Calculated properties

CdMgSe<sub>2</sub> (space group Pmn2<sub>1</sub>), bands: hse06, direction: fastest, kelvin: 300, field: 100, length: 50, alpha: 0.2 / ensemble Monte Carlo (on r²SCAN's valleys corrected by HSE06, with an input set by hand) (remark: with an input chosen by hand) / average electron velocity over the first 50 nm at 100 kV/cm 2.85 10⁷ cm/s / μ<sub>e</sub> along the field (Monte Carlo) 490 cm²/(V s)